{"formula": "silver plumbite", "sg": "C2/c, No. 15", "case": "+2.4% (010) biaxial strain, out-of-plane dimension fixed", "xc": "r²SCAN", "remark": "without LO-TO splitting", "highest phonon wavenumber at q = 0 (without LO–TO splitting) [cm⁻¹]": 464}
{"formula": "IrMgCl6", "sg": "C2, No. 5", "xc": "r2SCAN+rVV10", "V/N [Å^3/atom]": 22.9}
{"formula": "La5As4Sb", "sg": "I4/mmm", "case": "+0.75% biaxial strain in the (001) plane", "xc": "GGA-PBEsol", "calculated E_gap [eV]": 0.00}
{"formula": "GaSrBa", "sg": "F-43m, No. 216", "xc": "rSCAN", "V/N [Å^3/atom]": 42.6}
{"formula": "CoYBa2O5", "sg": "P21/c, No. 14", "xc": "r2SCAN+U and HSE06", "frequency ω of the strongest infrared-active mode [cm⁻¹]": 607, "integrated intensity of the strongest infrared absorption band [km/mol]": 1078, "IR intensity summed over all modes [km/mol]": 7734, "highest polar longitudinal optical phonon frequency [cm⁻¹]": 708}
{"formula": "B2O3–SiO2 glass (37.9 mol% B2O3, 62.1 mol% SiO2)", "xc": "r2SCAN+rVV10", "remark": "a learned potential made the glass; the cells have voids; this method failed its lab check; its conductivities tend to be low", "vibrational thermal conductivity at 100 K in the Allen–Feldman model [W/mK]": 0.344, "vibrational thermal conductivity at 150 K in the Allen–Feldman model [W/mK]": 0.470, "vibrational thermal conductivity at 200 K in the Allen–Feldman model [W/mK]": 0.564, "vibrational thermal conductivity at 250 K in the Allen–Feldman model [W/mK]": 0.637, "vibrational thermal conductivity at 400 K in the Allen–Feldman model [W/mK]": 0.783, "vibrational thermal conductivity at 500 K in the Allen–Feldman model [W/mK]": 0.844}
{"formula": "potassium uranate", "sg": "I4/mmm, No. 139", "observed": "formation enthalpy -1921.3 kJ/mol (298 K)", "xc": "r²SCAN", "ΔE_f [eV atom⁻¹]": -2.85}
{"formula": "Y5Ge2O12", "sg": "C2/m, No. 12", "xc": "r²SCAN", "46 component of the elastic stiffness tensor in Voigt notation [GPa]": 5.1}
{"formula": "IrNi2Nb", "sg": "Cmcm, No. 63", "xc": "r²SCAN", "N(E_F) [per eV per atom]": 0.37}
{"formula": "K2Au2SnS4", "sg": "P-1", "case": "on the r2SCAN+rVV10 structure", "xc": "HISS", "calculated direct band gap [eV]": 3.36}
{"formula": "Bi2In2Au3", "sg": "C2/m, No. 12", "xc": "r2SCAN+rVV10", "zz component of the In electric-field-gradient tensor in its principal axis system [×10²¹ V/m²]": -5.12, "η of the EFG at In": 0.42, "In quadrupolar coupling constant C_Q (absolute value) [MHz]": 95.5, "highest-frequency In NQR line [MHz]": 15.7, "zz component of the Bi electric-field-gradient tensor in its principal axis system [×10²¹ V/m²]": 17.2, "η of the EFG at Bi": 0.02}
{"formula": "Al2Eu2CaGe4", "sg": "C2/m, No. 12", "xc": "r²SCAN", "ρλ figure of merit along the worst transport axis [×10⁻¹⁶ Ω m²]": 262, "charge-current spin polarization P_j [%]": 53}